Computed values

Task: estimate the DFT (r2SCAN) result for V5Fe10Ga4Si (space group I4/m).
Answer: volume of the conventional unit cell (40 atoms) 476.8 Å³

Q: What does DFT (r2SCAN) give for Ag4TeSe3S4 (space group P1)?
A: The unit-cell volume is 290.9 Å³, the number of formula units Z is 1 and the volume per atom is 24.24 Å³.

Q: What does DFT (PBEsol) give for MgCoNi2C (space group P4/mmm)?
A: The cell volume is 52.87 Å³ and the number of formula units Z is 1.

Q: What does PET-MAD-S 1.6 (machine-learned potential) give for In4AsN3 (space group Cm)?
A: The unit cell volume is 292.8 Å³, the number of formula units Z is 2 and the volume per atom is 18.30 Å³.

Q: What does DFT (r2SCAN) give for AgBe3ScS5 (space group P3m1)?
A: The volume of the unit cell (Z = 1) is 168.8 Å³.

Q: What does WC give for Na3YCl6 (space group R-3)?
A: The unit-cell volume (hexagonal axes) is 791.2 Å³, the number of atoms in the cell is 30 and the volume per atom is 26.37 Å³.

Q: What does hybrid DFT (HSE06) give for K4ZnSeS2 (space group P-1)?
A: The unit cell volume (16 atoms) is 509.8 Å³ and the volume per atom is 31.86 Å³.

Task: estimate the DFT (r2SCAN) result for Ni3In2Bi2 (space group C2/m).
Answer: cell volume V (14 atoms) 274.0 Å³